Simulation summary

triclinic Sn2Ag4SeS3Te2 in P1, triclinic; DFT-HSE06; cell volume (12 atoms) 338.2 Å³
1T-MnSe2; r2SCAN+rVV10; unit cell volume 62.68 Å³; number of atoms in the cell 3; volume per atom 20.89 Å³
monoclinic Os2Y2CGe2 in C2/m, monoclinic; MACE-MPA-0 (machine-learned potential); unit-cell volume 247.7 Å³; number of atoms in the cell 14; volume per atom 17.70 Å³
tetragonal Bi3GaZr2 in P-4m2, tetragonal; DFT-HSE06; unit cell volume (Z = 1) 144.6 Å³